formula	space group	theory	cell volume per atom [Å³/atom]
CsPtH2F8	P-1	DFT (r2SCAN)	16.5